Calculated properties

| Crystal | Symmetry | Theory | Remark | Result |
|---|---|---|---|---|
| Au1 Ga2 La1 Pt1 | P4/nmm | DFT-r2SCAN | - | conventional cell volume 202.2 Å³; number of atoms in the cell 10; volume per atom 20.22 Å³ |
| Hf1 Rh6 Ti3 Y2 | I4mm | SevenNet-0 (machine-learned potential) | - | conventional cell volume 416.1 Å³; number of formula units Z 2; volume per atom 17.34 Å³ |
| KFe(SO5)(SO4) | P21/m | r²SCAN+U | - | conventional cell volume 367.4 Å³; number of formula units Z 2; volume per atom 14.13 Å³ |
| NaAlSiS4 | I-4 | MS0 | - | conventional cell volume 330.3 Å³; number of formula units Z 2 |
| Se1 Te3 Zn4 | Cm | DFT-r2SCAN | doubtful: this method may have relaxed the cell to another structure than the given one | conventional cell volume (16 atoms) 489.6 Å³; volume per atom 30.60 Å³ |
| B2 Cu1 Pt2 | P6₃/mmc | DFT-r2SCAN | - | conventional cell volume (Z = 2) 115.6 Å³; volume per atom 11.56 Å³ |
| Ca1 Ni2 P2 | I4/mmm | DFT-r2SCAN | - | conventional cell volume (Z = 2) 140.9 Å³; volume per atom 14.09 Å³ |
| Bi3 Fe2 Pt2 Sb1 Zr4 | C2 | DFT-PBEsol | - | conventional cell volume (Z = 2) 495.2 Å³; volume per atom 20.63 Å³ |
| Al3 Ni2 Y1 | P6/mmm | DFT-r2SCAN | - | conventional cell volume 282.2 Å³; number of atoms in the cell 18 |
| In1 Pd2 Pu2 | P4/mbm | DFT-PBEsol | not the ground state | conventional cell volume (Z = 2) 215.8 Å³ |
| BaMnN2 | Cmce | DFT-r2SCAN | - | conventional cell volume (32 atoms) 514.6 Å³ |
| Ga3Al5Sb2As6 | Cm | DFT-PBE | - | conventional cell volume 804.3 Å³; number of atoms in the cell 32; volume per atom 25.14 Å³ |